Cu2CdSnSe3Te in Cm, No. 8, -1% (010) biaxial strain by r2SCAN meta-GGA -> maximum first-shell bond length around tin 2.754 angstrom, strain perpendicular to the (010) plane 0.896 %